bcc Rb, pressurized to 1.5 GPa; PBEsol; electrical resistivity at 300 K: 5.3 μΩ cm; vs measured: Rb (Im-3m) at ambient pressure: resistivity = 12.1 μΩ cm (293 K)
F2 Si1 [C2/m, No. 12]; r2SCAN+rVV10; net magnetic moment μ: 0.00 μ_B/atom